## Mg2BaSe3 (001) surface [#71], terminated by BaSe over Mg, from the bulk band edges
r²SCAN+rVV10 results
surface electron affinity: 2.5 eV

## Ga12NiDy4 [#229]
r2SCAN results
Drude plasma frequency: 3.4 eV
Fermi velocity vF (rms): 0.66 ×10⁶ m/s
D(EF) including both spins: 0.18 per eV per atom
dimensionless electron–phonon coupling (EPC) strength λ: 0.25
transport EPC parameter: 0.25
median phonon energy weighted by α_tr²F(ω)/ω: 14 meV

## PdNi3TiZr2As4 [#6]
r2SCAN results
unscreened plasma frequency: 1.02 eV
RMS Fermi velocity: 1.96 ×10⁵ m/s
bulk resistivity × electron mean free path: 103 ×10⁻¹⁶ Ω m²
min. plasma freq.: 0.86 eV
ωp,max: 1.10 eV
resistivity × MFP along the best axis: 89.2 ×10⁻¹⁶ Ω m²

## Nb8Co8CaSr15O48 [#8]
r²SCAN+U results
total magnetic moment per atom: 0.0 μ_B/atom